Calculated properties

Task: estimate the EAM (force field) result for Ti₂Ni₃ [I4/mmm] (remark: doubtful: it relaxed to a cell whose proportions differ from the given one's by over 8%).
Answer: cell volume V 135.1 Å³ and number of atoms in the cell 10

Task: estimate the PBE+D3(BJ) result for PbTiCSn [Pmm2].
Answer: volume of the unit cell (4 atoms) 86.87 Å³

Task: estimate the r2SCAN result for CrIr2 [Immm].
Answer: conventional cell volume 82.50 Å³ and number of formula units Z 2

Q: What does HSE06 give for holmium orthoferrite (HoFeO₃)?
A: The cell volume (Z = 4) is 221.8 Å³.

Task: estimate the PET-MAD-S 1.6 (machine-learned potential) result for Pb2SeTe [R-3m].
Answer: volume of the conventional unit cell (hexagonal axes) 388.6 Å³ and number of atoms in the cell 12

Q: What does PBEsol give for La₄Bi₃Te [Pmmm]?
A: The cell volume V is 276.8 Å³ and the number of atoms in the cell is 8.

Q: What does r2SCAN give for Ag₇In₂Sn [Cm]?
A: The unit cell volume is 378.6 Å³ and the number of formula units Z is 2.

Q: What does PBEsol give for pyrite-type platinum dibismuthide [Pa3̄]?
A: The volume of the unit cell (Z = 4) is 302.8 Å³ and the volume per atom is 25.23 Å³.

Task: estimate the PBE+D3(BJ) result for Al₄Se₃S [P3m1].
Answer: volume of the conventional unit cell 190.1 Å³ and number of atoms in the cell 8

Task: estimate the PET-OMat-S+D3(BJ) (machine-learned potential) result for corundum-type In2O3 [R-3c].
Answer: volume of the conventional unit cell (hexagonal axes) 391.3 Å³ and number of formula units Z 6

Q: What does r2SCAN give for Mn3CN [I4mm]?
A: The unit cell volume is 102.8 Å³, the number of formula units Z is 2 and the volume per atom is 10.28 Å³.

Q: What does PBEsol give for Sc₃Al₃Ge₂Si [P6̄2m]?
A: The cell volume V (Z = 1) is 154.6 Å³.

Q: What does GAM give for InGaAl₂N₄ [Pmm2]?
A: The unit cell volume is 98.17 Å³, the number of formula units Z is 1 and the volume per atom is 12.27 Å³.

Task: estimate the SevenNet-0 (machine-learned potential) result for copper(II) oxide [P4₂/mmc].
Answer: conventional cell volume (Z = 2) 44.43 Å³

Task: estimate the PBEsol result for In₅Ge [Cmmm].
Answer: conventional cell volume 290.5 Å³, number of atoms in the cell 12 and volume per atom 24.21 Å³

Task: estimate the PET-OMAD-S (machine-learned potential) result for YAlN₂ [P3m1].
Answer: volume of the conventional unit cell (4 atoms) 56.39 Å³ and volume per atom 14.10 Å³

Task: estimate the r2SCAN result for Ca₅PdCd₄ [P4/mmm].
Answer: unit cell volume (Z = 1) 263.9 Å³

Task: estimate the HSE06 result for Mg2BeP2 [P63/mmc].
Answer: volume of the unit cell 190.9 Å³ and number of atoms in the cell 10

Q: What does r2SCAN give for Zn2STe [P3m1]?
A: The volume of the unit cell is 191.7 Å³, the number of atoms in the cell is 8 and the volume per atom is 23.97 Å³.

Q: What does PBEsol give for NbW₃TiC₅ [P3m1]?
A: The volume of the unit cell is 105.1 Å³ and the number of atoms in the cell is 10.

Q: What does BLYP give for MgO [Fm-3m]?
A: The unit cell volume is 77.75 Å³, the number of atoms in the cell is 8 and the volume per atom is 9.719 Å³.

Task: estimate the SevenNet-l3i5 (machine-learned potential) result for YCrO3 [Pnma] (remark: not the ground state).
Answer: unit cell volume (Z = 4) 228.7 Å³

Q: What does PBEsol give for ScAg2 [I4/mmm]?
A: The unit cell volume (Z = 2) is 108.0 Å³.

Task: estimate the LDA result for RbNaTeI₆ [P312].
Answer: conventional cell volume 386.5 Å³ and number of formula units Z 1

Q: What does PET-MAD-S 1.6 (machine-learned potential) give for Ti2VAg [P42/mmc]?
A: The unit-cell volume (8 atoms) is 126.8 Å³.

Q: What does PBEsol give for magnesium nitride [P6₃/mmc]?
A: The conventional cell volume (10 atoms) is 125.7 Å³.

Task: estimate the GFN1-xTB (tight binding) result for In8N7As [R3] (remark: doubtful: it relaxed to a cell whose proportions differ from the given one's by over 8%).
Answer: cell volume (hexagonal axes, Z = 3) 811.3 Å³ and volume per atom 16.90 Å³

Task: estimate the r²SCAN+rVV10 result for ScIn₃Se₆ [C2/m].
Answer: unit cell volume (Z = 2) 505.6 Å³

Task: estimate the mBEEF result for Hf₂ZrSe₅S [Cm].
Answer: unit-cell volume 463.5 Å³ and number of formula units Z 2

Q: What does LDA give for Sb2ScAlO6 [R3m]?
A: The unit cell volume (hexagonal axes) is 371.6 Å³, the number of formula units Z is 3 and the volume per atom is 12.39 Å³.

Task: estimate the r2SCAN result for ScMo2Al4 [I4/mmm].
Answer: conventional cell volume 231.0 Å³ and number of formula units Z 2

Q: What does PET-OMat-S+D3(BJ) (machine-learned potential) give for RbKLi₂Te₂ [P4mm]?
A: The volume of the conventional unit cell is 178.0 Å³ and the number of formula units Z is 1.